When monoclinic InGaB₃Sb₅ (Cm) is calculated with DFT-LDA (remark: doubtful: it includes the strain energy of another functional's geometry), the formation energy is 0.3 eV/atom.
We ran r2SCAN meta-GGA on Ni7Ga3 (C2/m) and found that its formation energy is -0.3 eV/atom.
We ran WC on tetragonal Li₃SbO₄ (I4/mmm) and found that its formation energy is -1.8 eV/atom.
When a random mixed crystal of Cu₂Hg₀.₅Fe₀.₅GeS₄ (I-42m) is calculated with r2SCAN meta-GGA, the formation energy is -0.4 eV/atom.
When monoclinic C₈H₆Cd₂I₄N₄ (P2₁/c) is calculated with r2SCAN+rVV10, the formation energy is -0.1 eV/atom.
When Sc5NbCo6 (Immm) is calculated with r2SCAN meta-GGA, the formation energy is -0.3 eV/atom.
We ran r2SCAN meta-GGA on tetragonal CsInTe₂ (I-42d) and found that its formation energy is -0.9 eV/atom.
We ran r2SCAN meta-GGA on Y3Ni2Rh4 (P-1) and found that its formation energy is -0.7 eV/atom.
When hexagonal Lu₅Si₃ (P6₃/mcm) is calculated with revPBE, the formation energy is -0.7 eV/atom.
When orthorhombic BaYCrO₄ (Pnma) is calculated with r2SCAN+U, the formation energy is -3.2 eV/atom.
We ran r2SCAN meta-GGA on orthorhombic La₃Zn₃Al₂ (Cmcm) and found that its formation energy is -0.4 eV/atom.
When monoclinic NaLaScSbO₆ (Pc) is calculated with r2SCAN meta-GGA, the formation energy is -2.8 eV/atom.
We ran r2SCAN meta-GGA on orthorhombic Y₂NiSi₃Se (Cmcm) and found that its formation energy is -1.0 eV/atom.
When Ga4Ta3NbO16 (C2) is calculated with r2SCAN meta-GGA, the formation energy is -2.7 eV/atom.
When monoclinic Tl₂BaThSe₄ (P2/m) is calculated with r2SCAN+rVV10, the formation energy is -1.5 eV/atom.
We ran r2SCAN meta-GGA on Y3Cu4In7 (C2/m) and found that its formation energy is -0.4 eV/atom.